compound  symmetry  method  result
La2CuSn  P21/m  r²SCAN  energy above hull 86 meV/atom; cohesive energy 4.29 eV/atom; states at Fermi level 0.58 per eV per atom; unenhanced Sommerfeld coefficient 5.48 mJ/(mol K²); density 6.54 g/cm³; formation energy with spin-orbit coupling -0.539 eV/atom
Zr2Ir3Pt3  Pmmm  r²SCAN  energy above hull 19 meV/atom; cohesive energy 7.17 eV/atom; states at Fermi level 0.53 per eV per atom; unenhanced Sommerfeld coefficient 9.92 mJ/(mol K²); density 17.66 g/cm³; formation energy with spin-orbit coupling -0.923 eV/atom
Sr3Pd3In8  C2/m  r²SCAN  energy above hull 54 meV/atom; cohesive energy 3.22 eV/atom; states at Fermi level 0.40 per eV per atom; unenhanced Sommerfeld coefficient 13.2 mJ/(mol K²); density 7.27 g/cm³
Y6In3Al  P21/m  r²SCAN  energy above hull 83 meV/atom; cohesive energy 4.01 eV/atom; states at Fermi level 0.55 per eV per atom; unenhanced Sommerfeld coefficient 12.8 mJ/(mol K²); density 5.53 g/cm³
V2Mo3  R-3m  r²SCAN  energy above hull 0.0 meV/atom; cohesive energy 5.38 eV/atom; states at Fermi level 0.57 per eV per atom; unenhanced Sommerfeld coefficient 6.75 mJ/(mol K²); density 8.86 g/cm³
SnNb6S8  P-3  r²SCAN  energy above hull 50 meV/atom; cohesive energy 5.53 eV/atom; states at Fermi level 0.14 per eV per atom; unenhanced Sommerfeld coefficient 5.0 mJ/(mol K²); density 5.69 g/cm³; formation energy with spin-orbit coupling -1.165 eV/atom
Sc4CoCu2Al  R-3m  r²SCAN  energy above hull 38 meV/atom; cohesive energy 4.34 eV/atom; states at Fermi level 0.63 per eV per atom; unenhanced Sommerfeld coefficient 11.84 mJ/(mol K²); density 4.73 g/cm³
CaAuZn2Ge  I4mm  r²SCAN  energy above hull 0.0 meV/atom; cohesive energy 2.98 eV/atom; states at Fermi level 0.28 per eV per atom; unenhanced Sommerfeld coefficient 3.35 mJ/(mol K²); density 7.59 g/cm³; formation energy with spin-orbit coupling -0.523 eV/atom
Zr3Ti3CoSe2  P-62m  r²SCAN  energy above hull 0.0 meV/atom; cohesive energy 5.34 eV/atom; states at Fermi level 0.58 per eV per atom; unenhanced Sommerfeld coefficient 12.24 mJ/(mol K²); density 6.77 g/cm³
Ta6Ru5Pt  Immm  r²SCAN  energy above hull 92 meV/atom; cohesive energy 7.46 eV/atom; states at Fermi level 0.82 per eV per atom; unenhanced Sommerfeld coefficient 23.0 mJ/(mol K²); density 15.61 g/cm³; formation energy with spin-orbit coupling -0.388 eV/atom
Pd9AgAl2  P4/mmm  r²SCAN  energy above hull 47 meV/atom; cohesive energy 4.33 eV/atom; states at Fermi level 0.80 per eV per atom; unenhanced Sommerfeld coefficient 22.7 mJ/(mol K²); density 10.45 g/cm³
Pd8Si2Sb  C2/m  r²SCAN  energy above hull 8 meV/atom; cohesive energy 4.62 eV/atom; states at Fermi level 0.38 per eV per atom; unenhanced Sommerfeld coefficient 10.0 mJ/(mol K²); density 10.16 g/cm³; formation energy with spin-orbit coupling -0.555 eV/atom
Co2Rh9Pt  P4/mmm  r²SCAN  energy above hull 40 meV/atom; cohesive energy 5.33 eV/atom; states at Fermi level 1.14 per eV per atom; unenhanced Sommerfeld coefficient 32.2 mJ/(mol K²); density 12.65 g/cm³; formation energy with spin-orbit coupling 0.008 eV/atom
LaNiAlN  P4/nmm  r²SCAN  energy above hull 108 meV/atom; cohesive energy 5.24 eV/atom; states at Fermi level 0.37 per eV per atom; unenhanced Sommerfeld coefficient 3.52 mJ/(mol K²); density 6.15 g/cm³
Co4Ga  I4/m  r²SCAN  energy above hull 44 meV/atom; cohesive energy 4.38 eV/atom; states at Fermi level 0.68 per eV per atom; unenhanced Sommerfeld coefficient 8.05 mJ/(mol K²); density 8.91 g/cm³
RaNb5O8  P4/m  r²SCAN  energy above hull 0.0 meV/atom; cohesive energy 6.72 eV/atom; states at Fermi level 0.14 per eV per atom; unenhanced Sommerfeld coefficient 4.5 mJ/(mol K²); density 7.41 g/cm³; formation energy with spin-orbit coupling -2.695 eV/atom
Fe2Rh3  P-3m1  r²SCAN  energy above hull 126 meV/atom; cohesive energy 5.19 eV/atom; states at Fermi level 0.79 per eV per atom; unenhanced Sommerfeld coefficient 9.30 mJ/(mol K²); density 10.3 g/cm³
SrNiPd2In4  R-3m  r²SCAN  energy above hull 82 meV/atom; cohesive energy 3.50 eV/atom; states at Fermi level 0.37 per eV per atom; unenhanced Sommerfeld coefficient 6.96 mJ/(mol K²); density 7.81 g/cm³
CaGa5  I4/mmm  r²SCAN  energy above hull 9 meV/atom; cohesive energy 3.06 eV/atom; states at Fermi level 0.25 per eV per atom; unenhanced Sommerfeld coefficient 3.54 mJ/(mol K²); density 5.40 g/cm³
Sc2Zn3Al  P63/mmc  r²SCAN  energy above hull 9 meV/atom; cohesive energy 3.12 eV/atom; states at Fermi level 0.67 per eV per atom; unenhanced Sommerfeld coefficient 9.54 mJ/(mol K²); density 5.15 g/cm³
Mo2Ga5  P4/mbm  r²SCAN  energy above hull 57 meV/atom; cohesive energy 3.76 eV/atom; states at Fermi level 0.47 per eV per atom; unenhanced Sommerfeld coefficient 7.77 mJ/(mol K²); density 8.09 g/cm³
Li2PaGeSe4  P2/m  r²SCAN  energy above hull 84 meV/atom; cohesive energy 4.12 eV/atom; states at Fermi level 0.17 per eV per atom; unenhanced Sommerfeld coefficient 3.20 mJ/(mol K²); density 5.75 g/cm³; formation energy with spin-orbit coupling -1.181 eV/atom
Ba6AsTe2Cl3  C2/m  r2SCAN+rVV10  energy above hull 18 meV/atom; cohesive energy 4.23 eV/atom; states at Fermi level 0.36 per eV per atom; unenhanced Sommerfeld coefficient 10.3 mJ/(mol K²); density 4.80 g/cm³; formation energy with spin-orbit coupling -2.119 eV/atom
CeZnGe  P63/mmc  r²SCAN  energy above hull 0.0 meV/atom; cohesive energy 3.85 eV/atom; states at Fermi level 0.28 per eV per atom; unenhanced Sommerfeld coefficient 1.95 mJ/(mol K²); density 6.91 g/cm³